First-principles data

When hcp Mn (P6_3/mmc) (at 10 GPa, starting from hcp) is calculated with hybrid DFT (HSE06) (remark: doubtful: it includes the strain energy of another functional's geometry), the enthalpy relative to the P63/mmc structure is 53.91 meV/atom.